Formula  Symmetry  System  Functional  Migration energy for three-dimensional diffusion [eV]
CdGa2SnAs4  I-42m  Cd migration by the interstitial mechanism, charge: 2, path: the easiest that leads in all three directions  r2SCAN+rVV10 on a learned potential's paths  0.66
tetragonal titanium trialuminide  I4/mmm, tetragonal  vacancy-mediated Al self-diffusion, path: the easiest that leads in all three directions  r2SCAN on a learned potential's paths  1.71